Q: What does r2SCAN+rVV10 give for C12H26Cl4N2O2Pt (P-1, No. 2)?
A: The electrons per atom (filled shells, N 2p) is 4.0, the band centre from the valence band top (filled shells, N 2p) is -5.09 eV, the electrons per atom (filled shells, H 1s) is 0.7, the band centre from the valence band top (filled shells, H 1s) is -4.92 eV, the electrons per atom (filled shells, Pt 5d) is 7.9 and the band centre from the valence band top (filled shells, Pt 5d) is -3.33 eV.

Q: What does r2SCAN give for Li2 Mn1 Sb1 Se4 (P2/m, No. 10)?
A: The formation energy is -0.84 eV per atom.

Task: estimate the r2SCAN result for the (113) surface of LiPt2Al (P4/mmm).
Answer: surface energy 1.48 J/m²

Task: estimate the r2SCAN with HSE06 band edges result for an Y-on-La antisite defect (Y_La) in La3 O6 Y1 (R-3, No. 148).
Answer: zero phonon line (electron capture at charge +1) 4.73 eV, relaxation energy (electron capture at charge +1) 1.17 eV, mean phonon energy (electron capture at charge +1) 49 meV, lower bound on the Huang Rhys factor (electron capture at charge +1) 23.9, classical barrier to nonradiative capture (electron capture at charge +1) 2.70 eV and emission peak if radiative (electron capture at charge +1) 3.56 eV

Task: estimate the SOGGA result for Bi1 In2 Sb1 Se4 (P2/m, No. 10).
Answer: lowest optical phonon at the zone centre (negative if imaginary) 43.34 cm⁻¹

Task: estimate the r2SCAN result for Ag1 Cu8 (I4/mmm, No. 139).
Answer: reflectance (450 nm) 58 %, reflectance (550 nm) 67 %, reflectance (633 nm) 73 % and reflectance (650 nm) 75 %

Task: estimate the r2SCAN result for Cr2 Na1 O8 Pr1 (I-4m2, No. 119).
Answer: nearest neighbours (Cr–O) 1.64 Å, nearest neighbours (Pr–O) 2.43 Å and nearest neighbours (Na–O) 2.45 Å

Measurements on LaBr3 (P63/m) find a density of 5.1 g/cm³.
Q: What does r2SCAN+rVV10 give for hexagonal lanthanum bromide (P63/m, No. 176)?
A: The shear modulus is 16.7 GPa, the Young's modulus is 42.9 GPa, the Poisson ratio is 0.29, the density is 5.08 g/cm³, the hydrostatic bulk modulus is 31.8 GPa and the universal anisotropy index is 1.0.

Task: estimate the optB88-vdW result for Al2 Ca1 Ge1 Pd1 (I4mm, No. 107).
Answer: density of states within about 0.2 eV of the Fermi level 0.251 states/eV per atom

Q: What does r2SCAN with HSE06 band edges give for N-site Si (Si_N) in beta-strontium imide (remark: further charges may be stable)?
A: The transition level above valence band (+3/+1) is 1.65 eV, the transition level below conduction band (+3/+1) is 1.53 eV, the transition level above valence band (+1/-1) is 1.67 eV and the transition level below conduction band (+1/-1) is 1.51 eV.

Q: What does r2SCAN+U give for Au1 Cu2 F6 (C2/c, No. 15)?
A: The sizes of spin moments (with spin-orbit coupling, Cu) is 0.74 μB and the sizes of spin moments (with spin-orbit coupling, Au) is 0.53 μB.

Task: estimate the r2SCAN+rVV10 result for Ba1 Mn1 Se4 Si1 (P21/m, No. 11).
Answer: rms displacement at 298 K (Si, a) 0.103 Å, rms displacement at 298 K (Si, b) 0.107 Å, rms displacement at 298 K (Si, c) 0.100 Å, rms displacement at 298 K (Se, a) 0.119 Å, rms displacement at 298 K (Se, b) 0.148 Å and rms displacement at 298 K (Se, c) 0.114 Å